First-principles data

Crystal	Space group	System	Method	Remark	Result
orthorhombic SiSe2	Ibam	Al on Si's site, in the growth that favours it most	r2SCAN+rVV10 with HSE06 band edges	further charges may be stable	defect formation energy of the +1 charge state for E<sub>F</sub> at the valence band edge 1.37 eV; defect formation energy of the -1 charge state for E<sub>F</sub> at the valence band edge 1.52 eV
Ca<sub>2</sub>Al<sub>2</sub>O<sub>5</sub> (dicalcium aluminate)	Fmmm	magnesium substitutional on aluminum, Wyckoff site 8g, x = 0.32, y = 0, z = 0, growth conditions minimizing the defect's E<sub>form</sub>	r2SCAN with HSE06 band edges	further charges may be stable	defect formation energy of the 0 charge state for E<sub>F</sub> at the valence band edge 1.41 eV; defect formation energy of the -1 charge state for E<sub>F</sub> at the valence band edge 2.21 eV
CaGa<sub>2</sub>O<sub>4</sub> (calcium gallate)	Pna2<sub>1</sub>	calcium interstitial, optimal growth conditions for forming the defect	r2SCAN with HSE06 band edges	further charges may be stable	defect formation energy of the +2 charge state for E<sub>F</sub> at the valence band edge -4.38 eV; defect formation energy of the +1 charge state for E<sub>F</sub> at the valence band edge 0.34 eV; defect formation energy of the 0 charge state for E<sub>F</sub> at the valence band edge 5.17 eV
Al<sub>4</sub>As<sub>4</sub>CdSe	R3m	nitrogen substitutional on selenium, optimal growth conditions for forming the defect	r2SCAN with HSE06 band edges	-	defect formation energy of the 0 charge state for E<sub>F</sub> at the valence band edge 3.36 eV; defect formation energy of the -1 charge state for E<sub>F</sub> at the valence band edge 3.44 eV
CaAl4S7	Pmn21	interstitial H, in the growth that favours it most	r2SCAN with HSE06 band edges	-	defect formation energy of the +1 charge state for E<sub>F</sub> at the valence band edge -0.70 eV; defect formation energy of the -1 charge state for E<sub>F</sub> at the valence band edge 4.21 eV
CdZn7Se8	F-43m	Cd vacancy, in the growth that favours it most	r2SCAN with HSE06 band edges	further charges may be stable	defect formation energy of the +4 charge state for E<sub>F</sub> at the valence band edge 2.04 eV; defect formation energy of the +3 charge state for E<sub>F</sub> at the valence band edge 1.45 eV; defect formation energy of the +2 charge state for E<sub>F</sub> at the valence band edge 1.29 eV; defect formation energy of the 0 charge state for E<sub>F</sub> at the valence band edge 1.94 eV; defect formation energy of the -1 charge state for E<sub>F</sub> at the valence band edge 2.24 eV; defect formation energy of the -2 charge state for E<sub>F</sub> at the valence band edge 3.22 eV
ordered Cd<sub>0.5</sub>Zn<sub>0.5</sub>Te	P3m1	nitrogen substitutional on tellurium, Wyckoff position 1b at (1/3, 2/3, 0.85), growth conditions that minimize the defect formation energy	r2SCAN+rVV10 with HSE06 band edges	-	defect formation energy of the 0 charge state for E<sub>F</sub> at the valence band edge 2.82 eV; defect formation energy of the -1 charge state for E<sub>F</sub> at the valence band edge 2.90 eV
coesite (silica)	C2/c	nitrogen substitutional on oxygen, 8f (0.21, 0.46, 0.98), growth conditions giving the lowest defect formation energy	r2SCAN with HSE06 band edges	-	defect formation energy of the 0 charge state for E<sub>F</sub> at the valence band edge 2.53 eV; defect formation energy of the -1 charge state for E<sub>F</sub> at the valence band edge 6.11 eV